Calculations on NiMgP (P6̄2m, hexagonal) with r2SCAN yield an absorptive part of the interband relative permittivity at 0.5 eV of 44, an absorptive part of the interband relative permittivity at 0.75 eV of 17, an absorptive part of the interband relative permittivity at 1 eV of 9.5, an absorptive part of the interband relative permittivity at 1.25 eV of 7.6, an absorptive part of the interband relative permittivity at 1.5 eV of 6.0 and an absorptive part of the interband relative permittivity at 2 eV of 8.2.
With HSE06 with spin–orbit coupling, we obtain for electrons in Rb₄OBr₂ (I4/mmm, tetragonal) a peak thermoelectric power factor per relaxation time at 300 K of 2.6 ×10¹⁰ W/(m K² s), a peak thermoelectric power factor per relaxation time at 600 K of 7.3 ×10¹⁰ W/(m K² s) and a peak thermoelectric power factor per relaxation time at 900 K of 13 ×10¹⁰ W/(m K² s).
With r2SCAN+rVV10, we obtain for trigonal GeO₂(101̄1) deposited on cubic Li₂Se(110) a minimum distance across the interface d_min of 1.84 Å.
With HSE06, we obtain for Cu₂ScO₄ (I4₁/a, tetragonal) a V/N of 9.9 Å³ per atom.